{"formula": "Ba2BiFeS5", "sg": "Pnma", "xc": "DFT-LDA", "remark": "in its own antiferromagnetic order", "magnetic moment [μB/formula unit]": 0.00}
{"formula": "Na3AuO", "sg": "Pm-3m", "xc": "r²SCAN+rVV10", "magnetic moment [μB/formula unit]": 0.00}
{"formula": "FeOF", "sg": "Pmmn", "xc": "r²SCAN+rVV10", "magnetic moment [μB/formula unit]": 0.00}
{"formula": "TiVMn", "sg": "Amm2", "xc": "DFT (r2SCAN)", "magnetic moment [μB/formula unit]": 0.65}